Computed values

LaBaI5 (P21/m)
functional: HSE
calculated lowest direct bandgap: 3.15 eV

thallium(I) chloride (Cmmm)
functional: r²SCAN
ion-clamped dielectric constant (r²SCAN): 4.58
experiment: TlCl (CsCl type, Pm-3m): electronic permittivity 5.1 (infrared reflectivity oscillator fit)